Simulation summary

Q: What does DFT (r2SCAN) give for Ge2Y (Cmcm)?
A: The mean Bader basin volume (Y) is 15.7 Å³ and the mean Bader basin volume (Ge) is 24.4 Å³.

Task: estimate the r2SCAN+rVV10 result for Ba4SbSn (I4mm) (remark: the magnetic order is undecided).
Answer: net moment 0.10 μB per atom

Q: What does DFT (r2SCAN) give for Hf6MnAl2 (P-62m)?
A: The field gradient Vzz (Mn) is 8.10 ×10²¹ V/m², the field gradient's asymmetry (Mn) is 0.03, the quadrupole coupling size (Mn) is 64.6 MHz, the highest NQR line (Mn) is 19.4 MHz, the field gradient Vzz (Al) is 3.17 ×10²¹ V/m² and the field gradient's asymmetry (Al) is 0.02.

Q: What does r2SCAN+rVV10 give for Cs3CeU2S6 (C2/m)?
A: The largest spin moment within a sphere is 2.56 μB.

Task: estimate the DFT (r2SCAN) result for Ni3Si2Sr (P6_3/mmc).
Answer: colour CIELAB (L*) 76, colour CIELAB (a*) 3, colour CIELAB (b*) 13 and colour CIELAB (C*) 14

Task: estimate the DFT (r2SCAN) result for Al3Fe2Pd (P4/mmm).
Answer: largest spin moment within a sphere 1.93 μB

Task: estimate the r2SCAN with HSE06 band edges result for hydrogen in an interstitial position (H_i) in high-temperature clinoenstatite (magnesium metasilicate) (C2/c) (at the chemical potential limit most favorable to the defect).
Answer: formation energy with Fermi level at valence band top (charge +1) -1.99 eV, formation energy with Fermi level at valence band top (charge 0) 3.52 eV and formation energy with Fermi level at valence band top (charge -1) 7.08 eV

Task: estimate the DFT (r2SCAN) result for HfZr3Cu2 (P4mm).
Answer: energy of formation -0.14 eV per atom

Q: What does r2SCAN+rVV10 give for Al2Te5Ti (C2/m) (remark: the magnetic order is undecided)?
A: The largest atomic moment is 0.17 μB, the magnetisation is 0.00 T, the size of the spin polarisation at Fermi level is 0.00 % and the lead of parallel spins over the best other order is -1 meV per magnetic atom.

Q: What does r2SCAN+rVV10 give for NiRh3Se8 (C2/m)?
A: The interband ε2 (3 eV) is 14 and the interband ε2 (5 eV) is 5.6.

Q: What does DFT (r2SCAN) give for Hf3GeC (Cmcm)?
A: The mean interband ε2 from 800 to 2500 nm is 20.

Q: What does DFT (r2SCAN) give for InLaY (I4mm)?
A: The permittivity at 633 nm (ε1) is -0.73 and the permittivity at 633 nm (ε2) is 21.

Q: What does PET-OMAD-S (machine-learned potential) give for AgAuCaIn (F-43m)?
A: The shear modulus (Hill average) is 21.05 GPa, the Young's modulus (Hill average) is 57.31 GPa, the elastic constant C11 is 84.20 GPa, the elastic constant C12 is 61.39 GPa, the elastic constant C44 is 31.68 GPa and the Poisson's ratio (Hill average) is 0.362.

Q: What does DFT (r2SCAN) give for rock salt lithium chloride?
A: The electron Frohlich coupling is 3.10, the electron polaron binding is 161 meV, the electron polaron mass is 0.91 m_e, the hole Frohlich coupling is 7.64 and the mean longitudinal polar phonon is 50 meV.

Q: What does DFT (r2SCAN) give for Cu3La2P4Pd (P-4m2)?
A: The resistivity times mean free path along worst axis is 55.5 ×10⁻¹⁶ Ω m².

Task: estimate the DFT (PBEsol) result for CoGa2Ni (Pm).
Answer: density 8.783 g/cm³, mean distance to the nearest neighbour 2.350 Å, lattice constant a 2.684 Å, lattice constant b 3.955 Å, lattice constant c 4.767 Å and β of the conventional cell 106.1 °